Computed values

With r²SCAN, we obtain for Ba3CaTc2N6 in P-3m1 an energy above hull (E$_{hull}$) of 0.0 meV per atom, an atomisation energy per atom of 5.00 eV per atom and a crystallographic density D$_{x}$ of 4.96 g/cm^3. With r²SCAN, we obtain for Cu1 In2 P1 S2 in I$\bar{4}$m2, no. 119 an energy above hull (E$_{hull}$) of 16 meV per atom, an atomisation energy per atom of 3.53 eV per atom and a crystallographic density D$_{x}$ of 4.73 g/cm^3. Calculations on Ba8Ti3Nb4O24 in P3m1 with r²SCAN yield an energy above hull (E$_{hull}$) of 20 meV per atom, an atomisation energy per atom of 6.45 eV per atom and a crystallographic density D$_{x}$ of 6.03 g/cm^3. Calculations on Ba1 Mn1 O9 Si3 in P$\bar{6}$c2, no. 188 with r2SCAN+U yield an energy above hull (E$_{hull}$) of 0.0 meV per atom and a crystallographic density D$_{x}$ of 3.86 g/cm^3. With r2SCAN+rVV10, we obtain for Br1 Cl3 Pa1 in C2/m, no. 12 an energy above hull (E$_{hull}$) of 4 meV per atom, an atomisation energy per atom of 4.60 eV per atom, a crystallographic density D$_{x}$ of 5.06 g/cm^3 and a ΔE$_{f}$ with SOC of -2.136 eV per atom. Calculations on NaC$_{3}$H$_{2}$O$_{3}$N$_{3}$·H$_{2}$O in P$\bar{1}$, no. 2 with r2SCAN+rVV10 yield an energy above hull (E$_{hull}$) of 5 meV per atom, an atomisation energy per atom of 4.88 eV per atom and a crystallographic density D$_{x}$ of 1.98 g/cm^3. With r2SCAN+rVV10, we obtain for Br6 K2 Na1 Rb3 in C2/m, no. 12 an energy above hull (E$_{hull}$) of 18 meV per atom, an atomisation energy per atom of 3.13 eV per atom and a crystallographic density D$_{x}$ of 3.24 g/cm^3. With r2SCAN+rVV10, we obtain for C$_{18}$H$_{10}$ClN$_{3}$O$_{3}$ in P$\bar{1}$, no. 2 an energy above hull (E$_{hull}$) of 366 meV per atom, an atomisation energy per atom of 5.37 eV per atom and a crystallographic density D$_{x}$ of 1.58 g/cm^3. With r2SCAN+rVV10, we obtain for Ce1 Cs1 S2 in P6$_{3}$/mmc, no. 194 an energy above hull (E$_{hull}$) of 0.0 meV per atom, an atomisation energy per atom of 4.95 eV per atom and a crystallographic density D$_{x}$ of 4.46 g/cm^3. With r2SCAN+rVV10, we obtain for CaMgSb2 in Pnma an energy above hull (E$_{hull}$) of 43 meV per atom, an atomisation energy per atom of 3.19 eV per atom, a crystallographic density D$_{x}$ of 4.64 g/cm^3 and a ΔE$_{f}$ with SOC of -0.781 eV per atom. Calculations on Co1 F6 Fr2 Li1 in C2/m, no. 12 with r2SCAN+U yield an energy above hull (E$_{hull}$) of 10 meV per atom, a crystallographic density D$_{x}$ of 6.02 g/cm^3 and a ΔE$_{f}$ with SOC of -2.728 eV per atom. Calculations on Ag5 La1 S4 in C2/m, no. 12 with r²SCAN yield an energy above hull (E$_{hull}$) of 56 meV per atom, an atomisation energy per atom of 3.69 eV per atom and a crystallographic density D$_{x}$ of 6.03 g/cm^3. With r2SCAN+rVV10, we obtain for CsRbSb2Se4 in C2 an energy above hull (E$_{hull}$) of 35 meV per atom, an atomisation energy per atom of 3.05 eV per atom, a crystallographic density D$_{x}$ of 4.28 g/cm^3 and a ΔE$_{f}$ with SOC of -0.794 eV per atom. With r2SCAN+rVV10, we obtain for Dy1 P2 Se6 Tl1 in P2$_{1}$, no. 4 (remark: 4f levels left out) an energy above hull (E$_{hull}$) of 0.0 meV per atom, a crystallographic density D$_{x}$ of 5.81 g/cm^3 and a ΔE$_{f}$ with SOC of -0.748 eV per atom. With r2SCAN+U+rVV10, we obtain for Cl3 F1 Rb2 V1 in Immm, no. 71 an energy above hull (E$_{hull}$) of 23 meV per atom and a crystallographic density D$_{x}$ of 3.34 g/cm^3. Calculations on Cr1 F2 Mg1 O8 P2 V1 in P1, no. 1 with r2SCAN+U yield an energy above hull (E$_{hull}$) of 42 meV per atom and a crystallographic density D$_{x}$ of 3.40 g/cm^3.